When InAlZnO4 (space group R3m) is calculated with MACE-MPA-0+D3(BJ) (machine-learned potential), the unit cell volume (hexagonal axes) is 239.8 Å³ and the number of atoms in the cell is 21.
We ran DFT (r2SCAN) on Ti3WCo2 (space group P4/mmm) and found that its unit cell volume (6 atoms) is 83.64 Å³.